First-principles data

At the r2SCAN+rVV10 level, Fr2PoSe2 [Cmc21] shows a volume of 43.5 Å³/atom.

According to r2SCAN+D3(BJ), ScSbTe [I4/mmm] has a volume of 25.2 Å³/atom.

According to LAK, MgO2 [Pa-3] (-4.5% biaxial strain parallel to (001)) has a volume of 8.9 Å³/atom.

According to r2SCAN meta-GGA, AlBAsSb [R3m] (pressure: 4 GPa) has a volume of 18.3 Å³/atom.